{"formula": "WNiB", "sg": "Cmcm, No. 63", "xc": "GGA-PBEsol", "cell volume [Å³]": 123.8, "number of formula units Z": 4}
{"formula": "ScAu4Al", "sg": "F-43m, No. 216", "xc": "r²SCAN", "unit cell volume [Å³]": 452.3, "number of formula units Z": 4}
{"formula": "Cd4S3Te", "sg": "Pmm2, No. 25", "xc": "r²SCAN", "conventional cell volume [Å³]": 221.0, "number of atoms in the cell": 8, "volume per atom [Å³]": 27.63}
{"formula": "FeSi-type osmium monosilicide", "xc": "GGA-PBEsol", "volume of the conventional unit cell [Å³]": 106.7, "number of atoms in the cell": 8}
{"formula": "Pt2CuZn5", "sg": "I4/mmm, No. 139", "xc": "HSE", "cell volume (Z = 2) [Å³]": 224.7, "volume per atom [Å³]": 14.05}
{"formula": "ZrAu", "sg": "P4/nmm, No. 129", "xc": "TM", "volume of the unit cell [Å³]": 78.20, "number of atoms in the cell": 4, "volume per atom [Å³]": 19.55}
{"formula": "ScAlN2", "sg": "R3m, No. 160", "xc": "LDA", "unit cell volume (hexagonal axes, 12 atoms) [Å³]": 144.0}
{"formula": "SrSb2O4", "sg": "C2/m, No. 12", "xc": "vdW-DF-C09", "remark": "doubtful: it relaxed to a cell whose proportions differ from the given one's by over 8%", "conventional cell volume (Z = 4) [Å³]": 478.0, "volume per atom [Å³]": 17.07}
{"formula": "Ag3NbSe3Te", "sg": "R3m, No. 160", "xc": "WC", "unit-cell volume (hexagonal axes) [Å³]": 694.4, "number of formula units Z": 3}
{"formula": "TiW5Al2", "sg": "P-4m2, No. 115", "xc": "r²SCAN", "volume of the unit cell [Å³]": 123.3, "number of formula units Z": 1}
{"formula": "Zr3PdAl3Ge2", "sg": "P-62m, No. 189", "xc": "r²SCAN", "cell volume [Å³]": 157.1, "number of formula units Z": 1}
{"formula": "InAl4Sb4As", "sg": "R3m, No. 160", "xc": "r2SCAN+rVV10", "volume of the unit cell (hexagonal axes) [Å³]": 867.9, "number of atoms in the cell": 30}
{"formula": "MgPb3Se2Te2", "sg": "Cmm2, No. 35", "xc": "PET-MAD-S 1.6 (machine-learned potential)", "volume of the unit cell (16 atoms) [Å³]": 509.0, "volume per atom [Å³]": 31.81}
{"formula": "chalcopyrite cadmium germanium phosphide", "sg": "I-42d, No. 122", "xc": "vdW-DF3-opt2", "unit-cell volume [Å³]": 361.3, "number of formula units Z": 4}
{"formula": "Ba3Ir", "sg": "P63/mcm, No. 193", "xc": "r²SCAN", "unit cell volume [Å³]": 410.2, "number of formula units Z": 2}
{"formula": "GaAl4AsSb4", "sg": "Imm2", "xc": "PET-OMat-S (machine-learned potential)", "cell volume V (20 atoms) [Å³]": 576.9, "volume per atom [Å³]": 28.85}